We ran r²SCAN on MgPd4Sn3 (I4/mmm) and found that its Pd 4d PDOS at EF (states/eV/Pd atom) is 0.18, its Sn 5s PDOS at EF (states/eV/Sn atom) is 0.13 and its Sn 5p PDOS at EF (states/eV/Sn atom) is 0.39.

We ran r²SCAN on ZrAgSn2 (P4/nmm, no. 129) and found that its Zr 4d PDOS at EF (states/eV/Zr atom) is 1.03, its Ag 4d PDOS at EF (states/eV/Ag atom) is 0.067, its Sn 5s PDOS at EF (states/eV/Sn atom) is 0.028 and its Sn 5p PDOS at EF (states/eV/Sn atom) is 0.28.

We ran r²SCAN on LaCoAsN (P4/nmm, no. 129) and found that its La 5d PDOS at EF (states/eV/La atom) is 0.34, its La 4f PDOS at EF (states/eV/La atom) is 0.078, its Co 3d PDOS at EF (states/eV/Co atom) is 0.74, its As 4s PDOS at EF (states/eV/As atom) is 0.025, its As 4p PDOS at EF (states/eV/As atom) is 0.18 and its N 2p PDOS at EF (states/eV/N atom) is 0.097.

We ran r²SCAN on YRh4Zn3 (P4/mmm, no. 123) and found that its Y 4d PDOS at EF (states/eV/Y atom) is 0.32, its Rh 4d PDOS at EF (states/eV/Rh atom) is 0.60 and its Zn 3d PDOS at EF (states/eV/Zn atom) is 0.015.

We ran r²SCAN on ScRh2In (Fm-3m, no. 225) and found that its Sc 3d PDOS at EF (states/eV/Sc atom) is 0.18, its Rh 4d PDOS at EF (states/eV/Rh atom) is 0.12, its In 5s PDOS at EF (states/eV/In atom) is 0.004 and its In 5p PDOS at EF (states/eV/In atom) is 0.18.

We ran r²SCAN on Mg2CoSn2 (C2/c, no. 15) and found that its Co 3d PDOS at EF (states/eV/Co atom) is 1.08, its Sn 5s PDOS at EF (states/eV/Sn atom) is 0.036 and its Sn 5p PDOS at EF (states/eV/Sn atom) is 0.50.

We ran r²SCAN on Cs2Mg5Sn3 (I4/mmm) and found that its Sn 5s PDOS at EF (states/eV/Sn atom) is 0.006 and its Sn 5p PDOS at EF (states/eV/Sn atom) is 0.67.

We ran r²SCAN on BaAu5Ge2 (Immm) and found that its Ba 5d PDOS at EF (states/eV/Ba atom) is 0.39, its Au 5d PDOS at EF (states/eV/Au atom) is 0.084, its Ge 4s PDOS at EF (states/eV/Ge atom) is 0.067 and its Ge 4p PDOS at EF (states/eV/Ge atom) is 0.43.

When Ni4AlSi3 (R3, no. 146) is calculated with r²SCAN, the Ni 3d PDOS at EF (states/eV/Ni atom) is 0.26, the Al 3p PDOS at EF (states/eV/Al atom) is 0.15 and the Si 3p PDOS at EF (states/eV/Si atom) is 0.15.

We ran r²SCAN on Sr4Ru4O11 (Pm) and found that its Sr 4d PDOS at EF (states/eV/Sr atom) is 0.052, its Ru 4d PDOS at EF (states/eV/Ru atom) is 1.08 and its O 2p PDOS at EF (states/eV/O atom) is 0.16.

When Ti3IrN (Imma, no. 74) is calculated with r²SCAN, the Ti 3d PDOS at EF (states/eV/Ti atom) is 0.45, the Ir 5d PDOS at EF (states/eV/Ir atom) is 0.16 and the N 2p PDOS at EF (states/eV/N atom) is 0.029.

When La4P3Cl (Cmmm, no. 65) is calculated with r2SCAN+rVV10, the La 5d PDOS at EF (states/eV/La atom) is 0.56, the La 4f PDOS at EF (states/eV/La atom) is 0.080, the P 3p PDOS at EF (states/eV/P atom) is 0.071 and the Cl 3p PDOS at EF (states/eV/Cl atom) is 0.037.

We ran r²SCAN on ScRuP (Pnma, no. 62) and found that its Sc 3d PDOS at EF (states/eV/Sc atom) is 0.38, its Ru 4d PDOS at EF (states/eV/Ru atom) is 0.42 and its P 3p PDOS at EF (states/eV/P atom) is 0.13.

We ran r²SCAN on La8CoZn2 (C2/m) and found that its La 5d PDOS at EF (states/eV/La atom) is 0.90, its La 4f PDOS at EF (states/eV/La atom) is 0.11, its Co 3d PDOS at EF (states/eV/Co atom) is 0.43 and its Zn 3d PDOS at EF (states/eV/Zn atom) is 0.017.

We ran r²SCAN on lacunar spinel AlV4S8 (F-43m, no. 216) and found that its Al 3p PDOS at EF (states/eV/Al atom) is 0.013, its V 3d PDOS at EF (states/eV/V atom) is 0.57 and its S 3p PDOS at EF (states/eV/S atom) is 0.052.

We ran r²SCAN on RhIr2Sn4 (C2/m, no. 12) and found that its Rh 4d PDOS at EF (states/eV/Rh atom) is 0.31, its Ir 5d PDOS at EF (states/eV/Ir atom) is 0.41, its Sn 5s PDOS at EF (states/eV/Sn atom) is 0.043 and its Sn 5p PDOS at EF (states/eV/Sn atom) is 0.30.

We ran r²SCAN on MnNiIr2 (I4/mmm, no. 139) and found that its Mn 3d PDOS at EF (states/eV/Mn atom) is 0.42, its Ni 3d PDOS at EF (states/eV/Ni atom) is 0.75 and its Ir 5d PDOS at EF (states/eV/Ir atom) is 0.77.

When ZrV8W3 (P3m1, no. 156) is calculated with r²SCAN, the Zr 4d PDOS at EF (states/eV/Zr atom) is 0.20, the V 3d PDOS at EF (states/eV/V atom) is 0.56 and the W 5d PDOS at EF (states/eV/W atom) is 0.24.

When CaNi5 (Imma) is calculated with r²SCAN, the Ca 3d PDOS at EF (states/eV/Ca atom) is 0.16 and the Ni 3d PDOS at EF (states/eV/Ni atom) is 0.88.

When TaNb2Tc3 (P4/mmm, no. 123) is calculated with r²SCAN, the Ta 5d PDOS at EF (states/eV/Ta atom) is 0.16, the Nb 4d PDOS at EF (states/eV/Nb atom) is 0.21 and the Tc 4d PDOS at EF (states/eV/Tc atom) is 0.21.

We ran r²SCAN on LuPtAl (Pnma, no. 62) and found that its Lu 5d PDOS at EF (states/eV/Lu atom) is 0.47, its Lu 4f PDOS at EF (states/eV/Lu atom) is 0.002, its Pt 5d PDOS at EF (states/eV/Pt atom) is 0.14 and its Al 3p PDOS at EF (states/eV/Al atom) is 0.36.

We ran r²SCAN on LaAg3In2 (Cmmm, no. 65) and found that its La 5d PDOS at EF (states/eV/La atom) is 0.82, its La 4f PDOS at EF (states/eV/La atom) is 0.11, its Ag 4d PDOS at EF (states/eV/Ag atom) is 0.045, its In 5s PDOS at EF (states/eV/In atom) is 0.044 and its In 5p PDOS at EF (states/eV/In atom) is 0.43.

We ran r²SCAN on Sc5ZrZn6 (Cmmm) and found that its Sc 3d PDOS at EF (states/eV/Sc atom) is 1.04, its Zr 4d PDOS at EF (states/eV/Zr atom) is 1.06 and its Zn 3d PDOS at EF (states/eV/Zn atom) is 0.017.

When CaNi4Cu (F-43m, no. 216) is calculated with r²SCAN, the Ca 3d PDOS at EF (states/eV/Ca atom) is 0.29, the Ni 3d PDOS at EF (states/eV/Ni atom) is 0.84 and the Cu 3d PDOS at EF (states/eV/Cu atom) is 0.090.